DFT-PBE predicts that Ge5Si (I-4m2, #119) has a unit cell volume of 281.2 Å³, a number of atoms in the cell of 12 and a volume per atom of 23.43 Å³.
HSE06+D3 predicts that C18H12N4 (P-1, #2) has a unit cell volume of 368.2 Å³ and a number of atoms in the cell of 34.
DFT-r2SCAN predicts that CrGe2 (Pnma, #62) has a unit cell volume of 169.9 Å³ and a number of atoms in the cell of 12.
SevenNet-0 (machine-learned potential) predicts that La2YC3O9F3 (Amm2, #38) has a unit cell volume (36 atoms) of 438.7 Å³.
PET-OMAD-S (machine-learned potential) gives Nb2PtPd3 (Pmm2) a unit cell volume (Z = 1) of 91.96 Å³.
HSE12 predicts that ScLaSi2 (Amm2, #38) has a unit cell volume (Z = 2) of 176.8 Å³ and a volume per atom of 22.10 Å³.
r2SCAN+D4 predicts that Hg3ZnSTe3 (R3m) has a unit cell volume (hexagonal axes, 24 atoms) of 741.0 Å³ and a volume per atom of 30.88 Å³.
DFT-PBEsol gives FeAu4Cu3 (Pmmm, #47) a unit cell volume of 114.8 Å³ and a number of formula units Z of 1.
HSEsol gives Rb2CuTaS4 (Fddd, #70) a unit cell volume of 1775 Å³ and a number of atoms in the cell of 64.
DFT-PBEsol predicts that WMoIn2As2 (C2/m, #12) has a unit cell volume (12 atoms) of 209.6 Å³.
CHGNet 0.3.0 (machine-learned potential) predicts that IrAl (P213, #198) has a unit cell volume of 113.0 Å³, a number of atoms in the cell of 8 and a volume per atom of 14.13 Å³.
DFT-PBE gives Nd3Ni2B2N3 (I4/mmm, #139) a unit cell volume (Z = 2) of 270.0 Å³ and a volume per atom of 13.50 Å³.
PET-OMAD-S (machine-learned potential) predicts that Ti4Ru5Si (P4/mmm) has a unit cell volume (10 atoms) of 137.1 Å³.
DFT-r2SCAN gives Ca5Zn4In (P4/mmm, #123) a unit cell volume of 251.6 Å³ and a number of atoms in the cell of 10.
DFT-PBEsol predicts that Ag2MgSiTe4 (I-42m) has a unit cell volume (Z = 2) of 486.8 Å³.
DFT-r2SCAN gives KZrAsSe (R3m) a unit cell volume (hexagonal axes) of 315.5 Å³, a number of atoms in the cell of 12 and a volume per atom of 26.29 Å³.
PET-OMat-S+D3(BJ) (machine-learned potential) predicts that In4PAs2Sb (Pm, #6) has a unit cell volume of 234.5 Å³ and a number of formula units Z of 1.
DFT-r2SCAN predicts that Tl3AsO4 (P63, #173) has a unit cell volume of 343.8 Å³ and a number of atoms in the cell of 16.
DFT-r2SCAN gives Mg2SrUO6 (R-3, #148) a unit cell volume (hexagonal axes, Z = 3) of 417.9 Å³.
DFT-r2SCAN predicts that TaSiC2 (P-4m2, #115) has a unit cell volume (Z = 1) of 49.44 Å³ and a volume per atom of 12.36 Å³.
r2SCAN+rVV10 gives Na5InS2 (P4/nmm) a unit cell volume (16 atoms) of 378.1 Å³.
r2SCAN+rVV10 gives Ba2InTaO6 (P4/mmm, #123) a unit cell volume of 142.8 Å³ and a number of formula units Z of 1.
optB88-vdW predicts that InNbCu4 (F-43m, #216) (remark: doubtful: a missing or small moment may come from starting with too little spin, or none) has a unit cell volume of 346.6 Å³ and a number of formula units Z of 4.
TPSS predicts that TaIrSi2 (Pmc21, #26) has a unit cell volume (Z = 2) of 116.0 Å³.
DFT-PBE gives MnFePd (P3m1) (remark: not the ground state) a unit cell volume (3 atoms) of 42.41 Å³.
DFT-PBE gives HfNiGe (F-43m) a unit cell volume (Z = 4) of 202.2 Å³ and a volume per atom of 16.85 Å³.
DFT-r2SCAN predicts that SrMgSn6 (Amm2, #38) has a unit cell volume of 463.5 Å³ and a number of formula units Z of 2.
DFT-r2SCAN gives NbCo3 (R-3m, #166) a unit cell volume (hexagonal axes, Z = 9) of 427.7 Å³ and a volume per atom of 11.88 Å³.
DFT-r2SCAN predicts that MgGa2O4 (Cmcm, #63) has a unit cell volume of 262.4 Å³, a number of formula units Z of 4 and a volume per atom of 9.370 Å³.
DFT-r2SCAN gives ScFeIrRh (F-43m, #216) a unit cell volume (16 atoms) of 240.2 Å³.
DFT-r2SCAN gives MnCrTh2S6 (P21/c, #14) a unit cell volume of 418.6 Å³ and a number of formula units Z of 2.
r2SCAN+SOC predicts that MgScPt (Pnma, #62) has a unit cell volume (12 atoms) of 226.4 Å³.